First-principles data

Formula	Symmetry	Functional	Cell volume V [Å³]	Number of formula units Z
LaCu2As2	Fmmm	DFT-PBEsol	362.8	4